First-principles data

BeZnGe2N4 (I-4)
functional: PET-OMat-S (machine-learned potential)
volume of the unit cell (16 atoms): 168.4 Å³
volume per atom: 10.53 Å³

tungsten rhenium sulfide (WReS4) (No. 8)
functional: PBE+D3(BJ)
volume of the unit cell (12 atoms): 206.4 Å³

magnesium aluminum germanide (MgAlGe) (No. 129)
functional: DFT (r2SCAN)
volume of the unit cell: 112.9 Å³
number of atoms in the cell: 6
volume per atom: 18.82 Å³

indium gallium antimonide (InGa4Sb5) (No. 160)
functional: r²SCAN+rVV10
volume of the unit cell (hexagonal axes, 30 atoms): 889.8 Å³
volume per atom: 29.66 Å³

Cs2FI (No. 127)
functional: rSCAN
volume of the unit cell: 332.2 Å³
number of atoms in the cell: 8
volume per atom: 41.52 Å³

YZrPt4Al2 (P-6m2)
functional: DFT (r2SCAN)
volume of the unit cell: 143.3 Å³
number of formula units Z: 1

nickel gallium fluoride (NiGaF5) (No. 122)
functional: r²SCAN+U
volume of the unit cell: 617.7 Å³
number of formula units Z: 8

Zr2ZnIn intermetallic (No. 123)
functional: hybrid DFT (HSE06)
volume of the unit cell: 80.56 Å³
number of formula units Z: 1

strontium platinum silicide (SrPt2Si2) (No. 129)
functional: DFT-PBE
volume of the unit cell (Z = 2): 186.5 Å³

C4H8N2O4 (No. 12)
functional: DFT (LDA)
volume of the unit cell (Z = 2): 312.3 Å³

CrIr2Pt (P4/mmm)
functional: DFT (r2SCAN)
volume of the unit cell: 56.24 Å³
number of formula units Z: 1

hafnium zirconium nitride (Hf6ZrN7) (No. 12)
functional: DFT-PBE
volume of the unit cell: 328.4 Å³
number of atoms in the cell: 28

zinc cadmium mercury sulfide (ZnCd2HgS4) (No. 111)
functional: Stillinger-Weber (force field)
volume of the unit cell: 189.0 Å³
number of formula units Z: 1
volume per atom: 23.62 Å³

MoRh6Sn intermetallic (No. 123)
functional: vdW-DF3-opt1
volume of the unit cell: 115.9 Å³
number of formula units Z: 1

Fe2Pt3Ni3 intermetallic (No. 65)
functional: MACE-MPA-0 (machine-learned potential)
volume of the unit cell: 211.2 Å³
number of formula units Z: 2
volume per atom: 13.20 Å³

cesium gold sulfide (CsAuS2) (No. 63)
functional: TPSS
volume of the unit cell: 630.7 Å³
number of atoms in the cell: 16